When non-crystalline Hf0.51Ti0.35Zr0.14O2 is calculated with r²SCAN+rVV10 (remark: a learned potential made the glass), the clamped-ion relative permittivity is 4.82 and the static dielectric constant κ is 27.0.
When SnAg4La5 in P4/mmm (strained +3.38% in shear between [110] and [001]) is calculated with r²SCAN+SOC, the density of states N(E) averaged over approximately EF ± 0.2 eV is 0.892 states/eV per atom.
We ran PBEsol+DMFT on Mn2RhB2 in Cmmm and found that its largest long-lived d-shell local moment in the paramagnetic state is 2.384 μB and its largest instantaneous d-shell magnetic moment is 2.892 μB.
When PtPb2Br8 in C2/m is calculated with HSE06, the theoretical band gap is 2.02 eV.
When Hf2NiS4 in C2/m is calculated with r²SCAN, the net magnetization is 0.00 Bohr magnetons per atom.
We ran r²SCAN on ordered LiAg2In0.5Ga0.5 in P4/mmm and found that its bare Drude plasma energy is 8.01 eV, its lowest of the three principal unscreened plasma energies is 7.82 eV, its lowest plasmon frequency is 8.41 eV, its LSPR quality factor −ε′/ε″ (λ = 633 nm) is 5.4, its total solar absorptance of an opaque surface is 18 % and its visible transmittance T_vis at a film thickness of 10 nm is 62 %.
We ran HSE06 on a substitutional bromine impurity at the tellurium site next to a vacancy on the cadmium sublattice in zinc-blende CdTe in F-43m and found that its binding energy Eb (> 0 is attractive) for Br_Te⁺ + V_Cd⁰ → (Br_Te-V_Cd)⁺ is 0.54 eV and its binding energy Eb (> 0 is attractive) for Br_Te⁺ + V_Cd²⁻ → (Br_Te-V_Cd)⁻ is 1.00 eV.
When NbPdBi in I4/mmm is calculated with r²SCAN, the formation energy is -0.21 eV/atom.
We ran r²SCAN on Al2NiCo in P4/mmm and found that its bare Drude plasma energy is 6.12 eV, its lowest of the three principal unscreened plasma energies is 5.57 eV, its total solar absorptance of an opaque surface is 44 %, its visible transmittance T_vis at a film thickness of 10 nm is 43 % and its avg. Im ε_inter for λ from 800 to 2500 nm is 11.
When Ga3MoO6 in P21/m is calculated with r²SCAN+U, the net magnetization is 0.00 Bohr magnetons per atom.
When 1L antimonene on a 1T-TaS2 electrode is calculated with r²SCAN+rVV10 with HSE06 band edges (remark: this method failed a lab check: a barrier's change between two contacts, against spectra), the n-type Schottky barrier is 1.319 eV and the p-type Schottky barrier is 0.15 eV.
We ran HSE06 on a disordered solid solution of Si(S0.889Se0.111)2 in Ibam and found that its theoretical band gap with SOC is 3.61 eV, its theoretical smallest direct gap is 3.97 eV and its theoretical band-gap bowing is 1.10 eV.